According to DFT-HSE06, RaBaZnN2 (P4/nmm) has an assured p-type complexity factor at the HSE06 level of 1.5, an assured DOS mass md* for holes from HSE06 of 0.99 m_0, a smallest HSE06 direct gap between the first and second conduction bands near the band edge (up to 5 eV) of 0 eV, a HSE06 mean effective mass m* of the heavier charge carrier of 0.94 m_0 and an electron–hole directional contrast (HSE06) of 32.2.